First-principles data

Within r2SCAN+U, Ba2Nd2Co4O11 (P2/m) is found to have a largest spin moment within a sphere without 4f moments of 2.61 μB.